Calculated properties

Ca₂VO₄Cl in No. 57; r2SCAN; net magnetic moment: 0.00 μB per formula unit
MgZr₆Al₃C₈ in No. 6; r2SCAN; net magnetic moment: 0.00 μB per formula unit